{"compound": "Cd2MgZnSe4", "space_group": "P2221", "method": "PBEsol", "unit cell volume [Å³]": 417.9, "number of formula units Z": 2, "volume per atom [Å³]": 26.12}
{"compound": "EuIr2Si2", "space_group": "I4/mmm", "method": "PBE0", "unit cell volume (Z = 2) [Å³]": 172.5}
{"compound": "trigonal copper gallium scandium oxide (Cu2GaScO4)", "space_group": "P-3m1", "method": "AM05", "unit cell volume (8 atoms) [Å³]": 94.98}
{"compound": "tetragonal zirconium niobium oxide (ZrNb2O6)", "space_group": "P42/mnm", "method": "PBE", "unit cell volume (18 atoms) [Å³]": 223.0}
{"compound": "Heusler MnCo2Si", "method": "B3LYP", "unit cell volume [Å³]": 180.8, "number of formula units Z": 4, "volume per atom [Å³]": 11.30}
{"compound": "Ag2CO3", "space_group": "P21/m", "method": "optB86b-vdW", "unit cell volume (Z = 2) [Å³]": 150.1}
{"compound": "monoclinic potassium aluminum sulfide (KAlS2)", "space_group": "C2/c", "method": "PBEsol", "unit cell volume [Å³]": 418.8, "number of formula units Z": 4}
{"compound": "tetragonal beryllium chromium telluride (Be2CrTe3)", "space_group": "P42/mmc", "method": "r2SCAN", "unit cell volume (Z = 2) [Å³]": 301.8, "volume per atom [Å³]": 25.15}